Simulation summary

CdAlSbTe [R3m] was studied in full matrix elements in PBEsol, on HSE06's bands, where its full-matrix-element hole mobility equals 330 cm2/V·s.
titania-II was studied in full matrix elements in PBEsol, on HSE06's bands (remark: not converged), where its full-matrix-element hole mobility equals 46 cm2/V·s.